Simulation summary

| compound | space group | method | result |
|---|---|---|---|
| PdGa5Nb2 | C222 | r²SCAN+SOC | volume of the unit cell 252.2 Å³; number of formula units Z 2 |
| AuCeSi | P63mc | GGA-PBEsol | volume of the unit cell (6 atoms) 127.0 Å³; volume per atom 21.16 Å³ |
| Pb2SbBr | R-3m | HSEsol | volume of the unit cell (hexagonal axes, 12 atoms) 388.3 Å³ |
| Ni2MnGa | Fm-3m | BLYP | volume of the unit cell (Z = 4) 205.3 Å³ |